When CoSrF4 (I4/mcm) is calculated with r2SCAN+U, the energy above hull is 69 meV/atom and the density is 4.33 g/cm³. When AlCu2Y (Fm-3m) is calculated with DFT-r2SCAN, the phonon-limited resistivity at 300 K along the best direction in r2SCAN, with any correction for spin-orbit coupling is 27.64 μΩ cm. When Zr3Sr2O8 (C2/m) is calculated with DFT-r2SCAN, the electron effective mass is 1.30 electron masses. We ran r2SCAN+rVV10 on a R-3m Bi(01-15)/P4/nmm BaHCl(001) junction and found that its shortest distance across is 3.54 Å and its interface dipole is -0.0511 eV. We ran MACE-MPA-0 (machine-learned potential) on Al5Ga2As4Sb3 (R3m) (remark: without LO-TO splitting) and found that its highest zone-center phonon is 342 cm⁻¹. When C6H8O4Zn (P2/c) is calculated with r2SCAN+rVV10, the elastic constant (C44) is 4.4 GPa, the elastic constant (C55) is 11.1 GPa, the elastic constant (C66) is 19.7 GPa, the elastic constant (C15) is -6.6 GPa, the elastic constant (C25) is -2.1 GPa and the elastic constant (C35) is -3.9 GPa. We ran DFT-PBEsol on Mn2GaSi (P4/mmm) (on the lattice of Mn2AlSi) and found that its density of states within about 0.2 eV of the Fermi level is 0.930 states/eV per atom, its mean Fermi velocity is 2.861 10⁵ m/s, its spin polarisation near the Fermi level is -73.18 % and its largest spin moment on one atom is 1.258 μB. When the Si-C pair (Si_In–C_P) in zinc-blende indium monophosphide (F-43m) is calculated with DFT-HSE06, the binding energy (positive if they attract) (Fermi level at the valence band's top) is 0.54 eV, the binding energy (positive if they attract) (Fermi level at mid-gap) is 0.54 eV, the binding energy (positive if they attract) (Fermi level at the conduction band's bottom) is 0.54 eV and the binding energy (positive if they attract) (between neutral defects) is 1.89 eV.